Computed values

MnPd14Pt (space group Amm2) was studied in r²SCAN, where its net moment equals 10.07 μB/formula unit.

Pb2CoHgO4 (space group P4/mmm) was studied in rVV10 (remark: another spin order may be lower), where its net moment equals 1.6 μB/formula unit.

Within BEEF-vdW, Cs2IrCl4IBr (space group I4mm) (remark: another spin order may be lower) is found to have a net moment of 1.00 μB/formula unit.

SrRu2As2 (space group I4/mmm) was studied in rev-vdW-DF2, where its net moment equals 0.00 μB/formula unit.

SrNdCrO4 (space group I4mm) was studied in r²SCAN+U (remark: 4f moments left out), where its net moment equals 0.00 μB/formula unit.

Zr2I3Br (space group Pmn2_1) was studied in r²SCAN+rVV10, where its net moment equals 0.00 μB/formula unit.

Within r²SCAN+U, CsFeCrF7 (space group P21) (remark: the magnetic order is undecided) is found to have a net moment of 2.0 μB/formula unit.

Within HSE06, BaTe3 (space group P-42_1m) is found to have a net moment of 0.00 μB/formula unit.

NiF4 (space group Cmce) was studied in r²SCAN+U (remark: the magnetic order is undecided), where its net moment equals 0.00 μB/formula unit.

Within vdW-DF2, Sm2Mn3Sb4S12 (space group C2/m) (remark: in its own antiferromagnetic order; 4f moments left out) is found to have a net moment of 0.00 μB/formula unit.

NaFeO6I (space group P312) was studied in TASK, where its net moment equals 4.00 μB/formula unit.

Within PBE, CaFe3Al9 (space group R32) is found to have a net moment of 0.00 μB/formula unit.

Ag4O3 (space group I4_1/amd) was studied in r²SCAN (remark: the magnetic order is undecided), where its net moment equals 0.00 μB/formula unit.

Within r²SCAN, ZnGa3Sb3Te (space group Pmm2) is found to have a net moment of 0.00 μB/formula unit.

Within r²SCAN, LiMgCdAlO4 (space group Pc) is found to have a net moment of 0.00 μB/formula unit.

Within r²SCAN, EuRuTeO6 (space group P-31c) is found to have a net moment of 5.00 μB/formula unit.

KPbCrF6 (space group P-31c) was studied in r²SCAN+U, where its net moment equals 3.00 μB/formula unit.

shandite (Ni3Pb2S2) was studied in r²SCAN, where its net moment equals 0.00 μB/formula unit.

Sn2VO4 (space group P4_2/mbc) was studied in r²SCAN+U+rVV10, where its net moment equals 0.00 μB/formula unit.

NaEu3GdS5 (space group Cm) was studied in PBE, where its net moment equals 13.98 μB/formula unit.

HfTiMnC (space group P4mm) was studied in r²SCAN, where its net moment equals 1.71 μB/formula unit.

Within r²SCAN, CsBa2H2I3 (space group P4mm) is found to have a net moment of 0.00 μB/formula unit.

Ti2ReRu (space group Fm-3m) was studied in r²SCAN, where its net moment equals 0.00 μB/formula unit.

CaMg2B14C6N8 (space group P-3) was studied in r²SCAN, where its net moment equals 0.00 μB/formula unit.

Na2Mn3RuO8 (space group P63mc) was studied in PBE+U (remark: another spin order may be lower), where its net moment equals 14.99 μB/formula unit.

Within HSE06, Zn3Sb4O6F6 (space group I-43m) is found to have a net moment of 0.00 μB/formula unit.

Cu2Co2PtNi (space group P4/mmm) was studied in AM05 (remark: another spin order may be lower), where its net moment equals 3.98 μB/formula unit.

Au2BiSb3 (space group R-3) was studied in r²SCAN+rVV10, where its net moment equals 0.00 μB/formula unit.

Sn2As (space group P-3m1) was studied in r²SCAN+rVV10, where its net moment equals 0.00 μB/formula unit.

Within TPSS, MnPd2 (space group Immm) (remark: not the ground state) is found to have a net moment of 4.57 μB/formula unit.

Within r²SCANh, CaFeOSe (space group Pnma) is found to have a net moment of 0.00 μB/formula unit.

Pm32PN31 (space group Cm) was studied in r²SCAN (remark: 4f moments left out), where its net moment equals 0.00 μB/formula unit.